| compound | symmetry | system | theory | remark | result |
|---|---|---|---|---|---|
| TaWN | P4/nmm | (100) surface, 7.7 Å film | HSE06 hybrid DFT | doubtful: it includes the strain energy of another functional's geometry | surface energy γ 3.79 J/m^2 |
| Mg2HgSe3 | Cc | - | r²SCAN+rVV10 shifted to the HSE06 gap | - | calculated blueshift of the absorption onset from the bandgap 0.05 eV; direct absorption onset at α = 10 μm⁻¹ 3.08 eV; direct contribution to the absorption coefficient at 589 nm 0.00 per μm; maximum theoretical PV efficiency for a 0.5-micrometer-thick absorber (direct absorption only) 17.2 % |
| 6H-BaTiHO2 | - | spin-paired calculation | r2SCAN meta-GGA | - | heat of formation -2.46 eV atom⁻¹ |
| MgSc2SiO6 | I4/m | - | r2SCAN meta-GGA | - | average electron effective mass 1.22 mₑ |
| Sc5GaGe2 (scandium gallium germanide) | I4/mcm | - | r2SCAN meta-GGA | - | electric field gradient Vzz at Ga 0.16 ×10²¹ V/m²; EFG asymmetry parameter η at the Ga site 0.00; magnitude of the Ga quadrupole coupling constant 0.649 MHz; highest Ga NQR frequency 0.325 MHz; electric field gradient Vzz at Ge 6.76 ×10²¹ V/m²; EFG asymmetry parameter η at the Ge site 0.50 |
| MoPO4 | P-1 | - | r²SCAN+U | - | atomic volume 11.5 Å³ per atom |
| K2PtI6 | P4/mnc | - | r²SCAN+rVV10 | - | electric field gradient Vzz at K 0.94 ×10²¹ V/m²; EFG asymmetry parameter η at the K site 0.19; magnitude of the K quadrupole coupling constant 1.37 MHz; highest K NQR frequency 0.688 MHz |
| Y4As3 (yttrium arsenide) | R-3m | - | r2SCAN meta-GGA | - | ρph(300 K) along the best-conducting direction (r2SCAN, SOC-corrected where applicable) 35.63 micro-ohm cm |
| CaCuGe2O6 | P2_1/c | - | r2SCAN meta-GGA | - | maximum phonon frequency 879 cm^-1; frequency of the highest longitudinal optical (LO) mode at the Γ point 879 cm^-1; mean vibrational frequency 378 cm^-1; TD derived from the average phonon frequency 725 K; width of the largest phonon bandgap 70 cm^-1; zero-point energy (ZPE) 70.3 meV/atom |
| RbVO2(SO4) | P2_12_12_1 | - | r2SCAN meta-GGA | - | modulus of rigidity 10.8 GPa; elastic modulus 28.5 GPa; transverse contraction ratio 0.33; D_calc 3.25 g/cm³; bulk modulus (K) 26.5 GPa; AU 2.3 |
| Sc4Zr intermetallic | Cmmm | - | r2SCAN meta-GGA | - | magnetic moment 0.00 Bohr magnetons per atom |
| Ni5Pt3 | I-4m2 | - | MACE-MPA-0 (machine-learned potential) | - | bulk modulus B0 218 GPa |
| Cs2H4TeO6 | C2/c | - | r²SCAN+rVV10 | - | formation energy relative to the convex hull 0.0 meV/atom; crystal binding energy relative to isolated atoms 3.73 eV atom⁻¹; D_calc 4.16 g/cm³; ΔHf (incl. SOC) -1.379 eV atom⁻¹ |
| TlAuSnTe2 (thallium gold tin telluride) | P2/c | - | r²SCAN+rVV10 | - | D(EF) 0.073 per eV per atom |
| ordered SrRh2Sn0.5Ge1.5 | P-4m2 | - | r2SCAN meta-GGA | - | 4d-projected local density of states at the Fermi level per eV per strontium atom 0.38; 4d-projected local density of states at the Fermi level per eV per rhodium atom 0.44; 5s-projected local density of states at the Fermi level per eV per tin atom 0.046; 5p-projected local density of states at the Fermi level per eV per tin atom 0.47; 4s-projected local density of states at the Fermi level per eV per germanium atom 0.035; 4p-projected local density of states at the Fermi level per eV per germanium atom 0.39 |
| ordered NbWS3.5Te0.5 | P3m1 | neutral S_{W} defect (site 2 of 2), 36-atom cell, μi = μi(pure element) | r²SCAN+D3(BJ) | doubtful: the cells may differ in a second way, such as a distortion that only some of them made, so their differences needn't come from the stated change | formation energy E_f 4.92 eV |